Calculated properties

When KCu(CO3)F [Pmc21] is calculated with r²SCAN, the gap slope with pressure is -18.1 meV/GPa, the calculated gap slope with log volume is 1.05 eV, the calculated least direct gap slope with log volume is 0.74 eV, the log moment slope with log volume is -0.11 and the hydrostatic bulk modulus is 58.1 GPa.